Simulation summary

Calculations on Ga₃IrSc₄ [P4/mmm, tetragonal] with DFT-r2SCAN yield a hyperbolic bandwidth of 0.00 eV and a ⟨ε2^inter⟩ (800–2500 nm) of 29.

Calculations on a neutral Al vacancy (V_Al) (site 2 of 4) in ordered Sc₀.₂₅Ga₀.₁₂₅Al₀.₆₂₅N [Cm, monoclinic] (64-atom cell) with DD-r2SCANH yield a computed occupied-unoccupied gap of 2.131 eV, a total spin moment ms of the cell of 3 μ_B and a maximum site-projected spin moment of 0.577 μ_B.

Calculations on a random alloy of Co0.75Fe0.25B [Pnma] with DFT-r2SCAN yield a mixing energy of 26.2 meV/atom, an interaction parameter of mixing Ω_mix of 0.279 eV per shared site, a mass per unit volume of 7.45 g cm⁻³ and a relative volume of mixing ΔV_mix/V_Vegard of -0.1 %.

With DFT-HSE06, we obtain for C₇H₇NS₄W [P-1, triclinic] a computed energy band gap of 2.21 eV.

With r2SCAN+U shifted to the HSE06 gap, we obtain for CaFe₂O₁₀As₂ [C2/m, monoclinic] a long-wavelength refractive index of 2.27, an ion-clamped dielectric constant of 5.13, a n(589 nm) of 2.78, a Δn (long-wavelength limit) of 0.437, a Δn(589 nm) of 0.895 and an absorption threshold for vertical transitions at α = 1 μm⁻¹ of 2.13 eV.

Calculations on SrHgTc2O8 [P-3m1] with r2SCAN+rVV10 shifted to the HSE06 gap yield a computed onset–gap separation (E_onset − E_gap) of 0.00 eV, an absorption threshold for vertical transitions at α = 10 μm⁻¹ of 2.75 eV, an α at 589 nm (direct transitions only) of 0.00 per μm and a theoretical maximum power conversion efficiency of a 0.5 μm thick solar cell from direct absorption of 12.8 %.

With DFT-HSE06, we obtain for MoV₂CrO₆ [R3, rhombohedral] an ion-clamped dielectric constant of 6.43, an index of refraction (n) of 2.54, a double refraction of 0.169, a sub-bandgap reflectance of 0.189 and an electronic polarizability of 16.1 Å³ per formula unit.

With r2SCAN+SOC, we obtain for holes in ordered In₀.₇₅Ga₀.₂₅N [Cm, monoclinic] (remark: The undoped crystal's own electrons and holes change the coefficient by 10 μV/K or more up to 10¹⁹ per cm³ at 600 K and up to 10²⁰ at 900 K, and the second set's often at heavier doping and lower temperature too. Those values, of which some even have their sign reversed, hang on the gap, and on giving electrons and holes the same relaxation time. r2SCAN usually makes a gap too narrow. HSE06 gives these bands a gap of 1.02 eV) a 600 K Seebeck coefficient when doped to 1e+18 carriers per cubic centimeter of -135 μV/K, a 600 K Seebeck coefficient when doped to 1e+19 carriers per cubic centimeter of 429 μV/K, a 600 K Seebeck coefficient when doped to 1e+20 carriers per cubic centimeter of 301 μV/K and a 600 K Seebeck coefficient when doped to 1e+21 carriers per cubic centimeter of 148 μV/K.